First-principles data

At the r2SCAN with HSE06 band edges level, F on Se's site in ZnBe2Se3 (Cc) (site 4a at 0.14 0.1 0.39, in the growth that favours it most) shows an energy of formation for net charge +1 with the electron chemical potential at the VBM of 0.43 eV, an energy of formation for net charge 0 with the electron chemical potential at the VBM of 2.66 eV and an energy of formation for net charge -1 with the electron chemical potential at the VBM of 4.37 eV.
At the HSE06+SOC level, electron transport in Zn3(BO3)2 (trizinc diborate) (P-1) shows a (S²σ/τ)_max at T = 300 K of 2.8 ×10¹⁰ W/(m K² s), a (S²σ/τ)_max at T = 600 K of 7.9 ×10¹⁰ W/(m K² s) and a (S²σ/τ)_max at T = 900 K of 15 ×10¹⁰ W/(m K² s).
At the r²SCAN level, VZrGe (P4/nmm) shows a free-carrier plasma frequency of 3.22 eV, a root mean square (RMS) electron velocity on the Fermi surface of 3.93 ×10⁵ m/s, a ρ_0 × λ of 19.6 ×10⁻¹⁶ Ω m², an ω_p,min of 1.95 eV, a maximum Drude plasma frequency of 3.69 eV and a ρλ product along the best axis of 15.1 ×10⁻¹⁶ Ω m².
According to r2SCAN+rVV10, Ag2MoO2F4 (C2/m) has an average Bader charge of Ag of 0.82 e, an average Bader charge of Mo of 2.98 e, an average Bader charge of O of -0.96 e and an average Bader charge of F of -0.67 e.